DFT results

RhMn₄Ta₅ in P4/mmm, No. 123
functional: r²SCAN
mean-field estimate of the ordering temperature: 89 K
Weiss constant θ: 89 K

CoBiBaO₄ in P1̄, No. 2
functional: r2SCAN+U
remark: Some of its fitted couplings may be false, so none of these values can be relied on
mean-field estimate of the ordering temperature: 47 K
Weiss constant θ: -33 K
energy span of the magnon dispersion: 7.4 meV
maximum spin wave speed c_max: 3.3 km/s
lowest spin-wave speed c_min: 0.38 km/s

Rh₂Ni in Cmcm, No. 63
functional: r²SCAN
mean-field estimate of the ordering temperature: 657 K
Weiss constant θ: 649 K

C12H10CuN2O6 in Cc
functional: r2SCAN+rVV10
mean-field estimate of the ordering temperature: 86 K
Weiss constant θ: -86 K
energy span of the magnon dispersion: 44 meV
maximum spin wave speed c_max: 41 km/s

TiAuGa in P63/mmc
functional: r²SCAN
mean-field estimate of the ordering temperature: 241 K
Weiss constant θ: 92 K
energy span of the magnon dispersion: 244 meV

Sc12ZnAl3 in P4/mmm
functional: r²SCAN
mean-field estimate of the ordering temperature: 354 K
energy span of the magnon dispersion: 687 meV

BaLaIn in P4/nmm
functional: r²SCAN
mean-field estimate of the ordering temperature: 396 K
Weiss constant θ: 396 K
energy span of the magnon dispersion: 644 meV

IrCo₂Hf₂ in P4/mbm, No. 127
functional: r²SCAN
mean-field estimate of the ordering temperature: 485 K
Weiss constant θ: 474 K

CuTa2O6 in C2/m
functional: r2SCAN+U
mean-field estimate of the ordering temperature: 21 K
Weiss constant θ: -17 K
energy span of the magnon dispersion: 13 meV
maximum spin wave speed c_max: 8.9 km/s
lowest spin-wave speed c_min: 0.46 km/s

Hg₃MgRb₂F₁₂ in R3̄m, No. 166
functional: r²SCAN
mean-field estimate of the ordering temperature: 320 K
Weiss constant θ: 219 K
energy span of the magnon dispersion: 1550 meV

WLa₃O₇ in P2₁/m, No. 11
functional: r²SCAN
mean-field estimate of the ordering temperature: 321 K
Weiss constant θ: -256 K
energy span of the magnon dispersion: 286 meV
maximum spin wave speed c_max: 170 km/s
lowest spin-wave speed c_min: 8.2 km/s

FeTa₃Zr₂ in P6₃/mmc, No. 194
functional: r²SCAN
mean-field estimate of the ordering temperature: 296 K
Weiss constant θ: 296 K
energy span of the magnon dispersion: 158 meV